First-principles data

Within DFT-r2SCAN, Zr7Sn (space group P4/mmm) is found to have a unit-cell volume of 183.5 Å³, a number of atoms in the cell of 8 and a volume per atom of 22.94 Å³.
zinc-blende BP (space group F-43m) was studied in TPSS, where its unit cell volume (8 atoms) equals 93.88 Å³ and its volume per atom equals 11.73 Å³.
CuNbO4 (space group I4/mcm) was studied in DFT-r2SCAN, where its volume of the unit cell (Z = 4) equals 230.6 Å³.
Pb2Zn2SSe3 (space group R3m) was studied in DFT-r2SCAN, where its conventional cell volume (hexagonal axes, 24 atoms) equals 684.7 Å³ and its volume per atom equals 28.53 Å³.
Cu2CdWO6 (space group Pbca) was studied in r2SCAN+U, where its unit-cell volume (80 atoms) equals 1028 Å³.
Within PET-MAD-S 1.6 (machine-learned potential), Nb2Si2CGe3 (space group Cmm2) is found to have a unit cell volume (Z = 2) of 279.9 Å³ and a volume per atom of 17.49 Å³.
Within r2SCAN+U, Ga3MoO6 (space group P2_1/m) is found to have a unit cell volume (20 atoms) of 224.6 Å³.
Within r2SCAN+rVV10, LiPb2InSe4 (space group P2/m) is found to have a volume of the unit cell of 199.4 Å³ and a number of formula units Z of 1.
W6PtAl (space group P-4m2) was studied in PET-OMat-S (machine-learned potential), where its unit-cell volume equals 253.8 Å³ and its number of atoms in the cell equals 16.
Rb2TlSbBr6 (space group Fm-3m) was studied in DFT-HSE06, where its conventional cell volume (Z = 4) equals 1677 Å³.
Within PET-MAD-S 1.6 (machine-learned potential), Pt2AgZn2 (space group P4/mbm) is found to have a cell volume V of 155.4 Å³, a number of formula units Z of 2 and a volume per atom of 15.54 Å³.
Within r2SCAN+rVV10, IrIBr2 (space group C2) is found to have a cell volume V of 460.5 Å³ and a number of formula units Z of 4.
LaMnCoGe2 (space group P4/nmm) was studied in DFT-r2SCAN, where its unit-cell volume (Z = 2) equals 184.9 Å³.
KNaUF6 (space group P-3) was studied in r2SCAN+U, where its volume of the unit cell (18 atoms) equals 260.8 Å³.
Within r2SCAN+rVV10, Cs3Tb2DyS6 (space group C2/m) is found to have a cell volume (Z = 2) of 689.5 Å³.
ZnLaNi2As2 (space group P-3m1) was studied in DFT-r2SCAN, where its cell volume V equals 100.8 Å³ and its number of atoms in the cell equals 6.
Within r2SCAN+rVV10, Cu7Te4 (space group P-3m1) is found to have a unit cell volume (22 atoms) of 422.8 Å³ and a volume per atom of 19.22 Å³.
Cs2UTeI5 (space group I4mm) was studied in r2SCAN+U, where its cell volume (18 atoms) equals 850.9 Å³.
Ir2ZnB2 (space group I4/mmm) was studied in PET-OMAD-S+D3(BJ) (machine-learned potential), where its unit cell volume (Z = 2) equals 106.8 Å³.
Within PET-OMat-S (machine-learned potential), Pd5NiGeSi2 (space group Amm2) is found to have a unit cell volume (Z = 2) of 256.9 Å³.
Within DFT (LDA), ScBa2NbO6 (space group P4/mmm) is found to have a volume of the conventional unit cell (10 atoms) of 136.0 Å³.
Sc2SbS (space group Pnma) was studied in DFT-r2SCAN, where its conventional cell volume equals 353.3 Å³ and its number of atoms in the cell equals 16.
Within r2SCAN+rVV10, Ti4C2AsSe (space group P-6m2) is found to have a volume of the conventional unit cell (Z = 1) of 106.0 Å³.
ZrPdSi (space group Pnma) was studied in PET-MAD-S 1.6 (machine-learned potential), where its unit cell volume equals 197.3 Å³ and its number of formula units Z equals 4.